Calculated properties

1. Pd-Pt-Zn compound Pd5Pt4Zn (Pmmm): r²SCAN formation energy -0.14 eV per atom
2. lanthanum gallium selenide (La4GaSe3) (Pm-3m): r2SCAN+rVV10 formation energy -1.91 eV per atom
3. molybdenum rhodium boride (Mo4RhB4) (Pmmm): r²SCAN formation energy -0.30 eV per atom
4. Ti4GeBCP (P3m1), 1 + 1 superlattice: DFT-LDA (remark: doubtful: it includes the strain energy of another functional's geometry) formation energy -0.85 eV per atom
5. CaPdP2O7 (Imma): r²SCAN formation energy -2.35 eV per atom
6. Zr-Ni-Pt compound ZrNi4Pt (F-43m): r²SCAN formation energy -0.51 eV per atom
7. cesium rubidium barium bromide (Cs3Rb2BaBr6) (C2/m): r2SCAN+rVV10 formation energy -1.94 eV per atom
8. barium copper vanadium telluride (BaCuVTe3) (Cmcm): r2SCAN+rVV10 formation energy -0.92 eV per atom
9. molybdenum tungsten germanide (MoW2Ge) (Ama2): GGA-PBEsol formation energy 0.00 eV per atom
10. Sc-Zr-Ru-Pt compound ScZrRuPt (F-43m): DFT-LDA formation energy -0.85 eV per atom
11. Mn-Co-Ga compound MnCo5Ga2 (I4/mmm): r2SCAN+rVV10 formation energy -0.15 eV per atom
12. AlB3P2Sb2 (Cmm2): optPBE-vdW (remark: doubtful: it includes the strain energy of another functional's geometry) formation energy 0.18 eV per atom